Calculated properties

HgZn₂Sn (space group F4̄3m, No. 216) by PBE => volume of the conventional unit cell (Z = 4) 328.8 Å³
Sr₃Te₂O₉ (space group R3̄c, No. 167) by LDA => unit cell volume (hexagonal axes, Z = 6) 1087 Å³
SrSnOSe₂ (space group P2₁2₁2₁, No. 19) by r2SCAN => unit-cell volume (Z = 4) 546.3 Å³
ordered Ba₀.₂₅Ca₀.₇₅HN (space group I4mm, No. 107) by PBEsol+D3 => unit cell volume 303.7 Å³, number of atoms in the cell 24
SrAlF₅ (space group C2/c, No. 15) by r2SCAN => unit cell volume 407.7 Å³, number of formula units Z 4
breithauptite (NiSb) by PBEsol => cell volume V 68.42 Å³, number of formula units Z 2, volume per atom 17.11 Å³
WReS₂Te₂ (space group P6̄m2, No. 187) by PBE+D3(BJ) => cell volume 119.0 Å³, number of formula units Z 1
TaWMo₂P₄ (space group Fmm2, No. 42) by vdW-DF2 => volume of the unit cell (32 atoms) 513.8 Å³
Ru₃Rh₂Si₅ (space group P4/mmm, No. 123) by r2SCAN => unit cell volume (10 atoms) 125.6 Å³, volume per atom 12.56 Å³
Sr₂Au₃Sn (space group R3̄m, No. 166) by rev-vdW-DF2 => cell volume (hexagonal axes, Z = 3) 433.3 Å³
SrCa₄Mg (space group P4/mmm, No. 123) by HISS => unit cell volume (6 atoms) 256.3 Å³
InVF₃ (space group C2/m, No. 12) by r2SCAN+U => cell volume V (20 atoms) 382.0 Å³, volume per atom 19.10 Å³
MgSc₅Ni₃Au₃ (space group Imm2, No. 44) by r2SCAN => unit-cell volume (Z = 2) 417.0 Å³
ThSe₂Cl₂ (space group C2/m, No. 12) by r2SCAN+D3(BJ) => unit cell volume 592.1 Å³, number of formula units Z 4
NaLiNi₃Ga₅ (space group P4/nmm, No. 129) by r2SCAN+rVV10 => volume of the conventional unit cell (20 atoms) 274.4 Å³, volume per atom 13.72 Å³
GeAs (space group P6₃/mmc, No. 194) by r2SCAN+rVV10 => unit-cell volume (8 atoms) 189.4 Å³
NiSb₂Te₅ (space group P1, No. 1) by r2SCAN+rVV10 => cell volume V (80 atoms) 2382 Å³, volume per atom 29.78 Å³
NaTi2O4 (space group Pnma) by r2SCAN => cell volume 292.0 Å³, number of atoms in the cell 28
K₂Pb₂USe₆ (space group C2/m, No. 12) by r2SCAN+rVV10 => cell volume V (22 atoms) 710.8 Å³
Al₂Sn₂Si₂O₁₁ (space group P1̄, No. 2) by SCAN+rVV10 => volume of the conventional unit cell 235.8 Å³, number of atoms in the cell 17, volume per atom 13.87 Å³
CuAg4In3 (space group P-6m2) by HSE06 => unit cell volume 161.8 Å³, number of formula units Z 1
Zn₄SiS₆ (space group Cc, No. 9) by PBEsol => volume of the unit cell 845.2 Å³, number of atoms in the cell 44
ZrSb2 (space group I4/mcm) by PBEsol => unit cell volume (12 atoms) 282.2 Å³
Zr₃TaN (space group Pm3̄m, No. 221) by PET-OMAD-S (machine-learned potential) => conventional cell volume 88.02 Å³, number of atoms in the cell 5, volume per atom 17.60 Å³
BiAl(BO3)2 (space group C2) by r2SCAN0 => cell volume (Z = 2) 266.2 Å³
C₁₀H₁₂N₂O₅S (space group P2₁, No. 4) by r2SCAN+rVV10 => volume of the conventional unit cell 568.2 Å³, number of formula units Z 2
InGa₂P₃ (space group C2/m, No. 12) by PET-OMat-S (machine-learned potential) => conventional cell volume (24 atoms) 548.4 Å³, volume per atom 22.85 Å³
zinc-blende HgS by rev-vdW-DF2 => unit cell volume 211.3 Å³, number of atoms in the cell 8, volume per atom 26.41 Å³
In₃P₂Sb (space group Pmm2, No. 25) by PET-OMat-S (machine-learned potential) => conventional cell volume (12 atoms) 354.8 Å³, volume per atom 29.57 Å³
Sr₃Sn₅ (space group Cmcm, No. 63) by r2SCAN => volume of the unit cell 1017 Å³, number of atoms in the cell 32, volume per atom 31.78 Å³
LaBiScAlO6 (space group R3) by HSE03 => volume of the unit cell (hexagonal axes, 30 atoms) 362.3 Å³
Ag₃Au₂CuSn₆ (space group R3̄, No. 148) by r2SCAN => unit cell volume (hexagonal axes, 36 atoms) 808.2 Å³, volume per atom 22.45 Å³